Calculated properties

- Zn₃As₂O₆ (No. 55), 300 K: DFT-r2SCAN intragranular κ_lat along the a axis (grain size 100 nm) 1.5 W m⁻¹ K⁻¹, b-axis κph within one 100 nm crystallite 1.4 W m⁻¹ K⁻¹, c-axis κph within one 100 nm crystallite 1.6 W m⁻¹ K⁻¹
- bismuth gold oxide BiAuO₃ (No. 62), 600 K: r2SCAN+rVV10 intragranular κ_lat along the a axis (grain size 100 nm) 1.0 W m⁻¹ K⁻¹, b-axis κph within one 100 nm crystallite 4.0 W m⁻¹ K⁻¹, c-axis κph within one 100 nm crystallite 2.9 W m⁻¹ K⁻¹
- Mo₂TeSe₃ (No. 156), 600 K: r2SCAN+rVV10 intragranular κ_lat along the a axis (grain size 100 nm) 11 W m⁻¹ K⁻¹, b-axis κph within one 100 nm crystallite 11 W m⁻¹ K⁻¹, c-axis κph within one 100 nm crystallite 0.36 W m⁻¹ K⁻¹